Simulation summary

## Pt1 Se3 Y4 in Cmcm
optB86b-vdW results
volume of the conventional unit cell (Z = 4): 745.3 Å³